{"compound": "NaVO2F2", "space_group": "P21", "system": "F_i center, in the growth that favours it most", "method": "r2SCAN with HSE06 band edges", "formation energy with Fermi level at valence band top (charge 0) [eV]": 2.97, "formation energy with Fermi level at valence band top (charge -1) [eV]": 4.55}